Computed values

Calculations on electrons in C6H3KN2O4 in Cc with HSE06 + spin-orbit coupling yield a S (900 K, doping 1e+18 cm⁻³) of -741 μV/K, a S (900 K, doping 1e+19 cm⁻³) of -542 μV/K, a S (900 K, doping 1e+20 cm⁻³) of -344 μV/K and a S (900 K, doping 1e+21 cm⁻³) of -149 μV/K.

With r2SCAN meta-GGA, we obtain for HfMoC<sub>2</sub> in R3m a zz component of the Hf electric-field-gradient tensor in its principal axis system of -5.32 ×10²¹ V/m², an EFG asymmetry parameter η at the Hf site of 0.00, a Hf quadrupolar coupling magnitude of 433 MHz, a highest-frequency Hf NQR line of 92.9 MHz, a zz component of the Mo electric-field-gradient tensor in its principal axis system of -9.33 ×10²¹ V/m² and an EFG asymmetry parameter η at the Mo site of 0.00.

Calculations on TlAcCl<sub>4</sub> in Pnma with r2SCAN+rVV10 yield an E_above_hull of 0.0 meV/atom, a cohesive energy of 4.31 eV atom⁻¹, a ρ<sub>calc</sub> of 5.62 g/cm^3 and a formation enthalpy with spin-orbit coupling of -2.366 eV atom⁻¹.

With HSE06 hybrid DFT, we obtain for BaCaMn<sub>4</sub>Bi<sub>4</sub> in Pm (remark: not the ground state) a calculated E<sub>g</sub> of 0.00 eV.